r2SCAN+rVV10 with HSE06 band edges run on C9H7NO4Zn [C2/c], missing H atom, site 8f at 0.23 0.17 0.12, in equilibrium with the phases into which the crystal would decompose finished: formation energy at the VBM for charge state +1 = -1.04 eV, formation energy at the VBM for charge state 0 = 1.30 eV, formation energy at the VBM for charge state -1 = 4.49 eV
r2SCAN run on ScInGe [Cmcm] finished: maximum ρλ over the transport axes = 31.2 ×10⁻¹⁶ Ω m²
r2SCAN+rVV10, against HSE06's band edges run on ordered In0.75Al0.25As [P-43m], Al-site Pt finished: donor level below the CBM = 0.56 eV, acceptor transition level relative to the valence band maximum = 0.92 eV, depth ΔE of the deepest defect level from the closer of Ec and Ev = 0.47 eV
r2SCAN+rVV10, corrected for spin-orbit coupling run on thallium tin sulfide (Tl2SnS3) [C2/m] finished: calculated direct band gap = 1.08 eV [experiment: band gap 1.44 eV (monoclinic)]